DFT results

## Pt4Hf3 (#148)
r2SCAN results
unit cell volume (hexagonal axes, Z = 6): 745.9 Å³

## NpIn3 (Pm-3m)
r2SCAN results
cell volume V (Z = 1): 99.76 Å³
volume per atom: 24.94 Å³

## S-Al2CuMg
PET-MAD-S 1.6 (machine-learned potential) results
unit cell volume (Z = 4): 258.9 Å³
volume per atom: 16.18 Å³

## CaMg2Ga2 (I4/mmm)
HSE06 results
cell volume (10 atoms): 229.6 Å³
volume per atom: 22.96 Å³